Calculated properties

We ran r2SCAN on α-Ga4GeO8 and found that its band edge's slope at 300 K (valence edge at a fixed lattice) is 0.42 meV/K, its band edge's zero point shift (valence edge at a fixed lattice) is 368 meV and its band edge's shift at 300 K (valence edge at a fixed lattice) is 436 meV.
We ran r2SCAN on Mg1 O6 Ta2 (space group P42/mnm) and found that its band edge's slope at 300 K (conduction edge at a fixed lattice) is 0.06 meV/K, its band edge's zero point shift (conduction edge at a fixed lattice) is -224 meV and its band edge's shift at 300 K (conduction edge at a fixed lattice) is -200 meV.